Simulation summary

- Fm-3m YSb(100) on P63/mmc Cr2AlC(10-10): r2SCAN+rVV10 work of separation 1.19 J/m², shortest distance across 2.62 Å, contact potential -0.331 eV
- P6_3/mmc Zr (10-10)/Pnma Ir2Si (001) interface, coincidence cell 3: r2SCAN+rVV10 work of separation 5.26 J/m², shortest distance across 2.53 Å, contact potential -1.18 eV
- I41/amd ZrSiO4(100) on I4/mmm Bi2O2Se(101): r2SCAN+rVV10 work of separation 0.33 J/m², shortest distance across 2.72 Å, interface dipole -0.01 eV
- Pm-3m LaMg (110)/F-43m BP (110) interface: r2SCAN+rVV10 (remark: this method failed a lab check: work of separation) work of separation 2.41 J/m²
- P-3m1 Sm2O2Se (01-11)/P-4m2 HgCdTe2 (100) [zincblende (110)] interface: r2SCAN+rVV10 work of separation 0.33 J/m², shortest distance across 2.27 Å, interface dipole -0.68 eV
- Co (0001)/TaN-terminated Ta2N (−12−11) interface: r2SCAN+rVV10 (remark: this method failed its lab check) work of separation 4.28 J/m², work of adhesion (at most twice the metal's surface energy) 4.28 J/m², contact angle 47 degrees
- R-3m Bi2GeTe4 (0001)/P6_3/mmc WSe2 (0001) interface: r2SCAN+rVV10 work of separation 0.27 J/m², shortest distance across 3.70 Å, interface dipole 0.02 eV
- R3m InGaZnO4(11-20) on R-3m Bi2Te3(0001): r2SCAN+rVV10 work of separation 0.42 J/m², shortest distance across 3.04 Å, interface dipole 0.59 eV
- Pm-3m TiRu (110)/Fm-3m Ir (110) interface: r2SCAN+rVV10 work of separation 5.63 J/m², shortest distance across 2.45 Å, contact potential -0.56 eV
- Fm-3m Na2S (111)/P6_3/mmc MoTe2 (0001) interface: r2SCAN+rVV10 work of separation 0.253 J/m², shortest distance across 3.18 Å, interface dipole -0.690 eV
- Zn (0001)/KBr (110) interface: r2SCAN+rVV10 (remark: this method failed a lab check: a work of adhesion's change between two substrates) work of separation 0.330 J/m², work of adhesion (at most twice the metal's surface energy) 0.328 J/m², contact angle 116 degrees
- Fm-3m Ag (111)/I4/m Nb5Te4 (100) interface: r2SCAN+rVV10 work of separation 0.531 J/m², shortest distance across 2.71 Å, contact potential 0.492 eV
- P6_3mc ZnO (11-20)/P6_3mc GaN (11-20) interface, coincidence cell 2: r2SCAN+rVV10 work of separation 3.53 J/m², shortest distance across 1.93 Å, interface dipole -0.182 eV
- C2/m TiO(001) on P-3m1 PtSe2(0001): r2SCAN+rVV10 work of separation 1.43 J/m², shortest distance across 2.46 Å, contact potential -2.13 eV
- F-43m CdTe (110)/Pnma YF3 (111) interface: r2SCAN+rVV10 work of separation 0.490 J/m², shortest distance across 2.40 Å, interface dipole -0.0482 eV
- Fm-3m ScSe (100)/Imma Zn2SnO4 (001) [spinel (100)] interface: r2SCAN+rVV10 (remark: this method failed a lab check: work of separation) work of separation 2.25 J/m²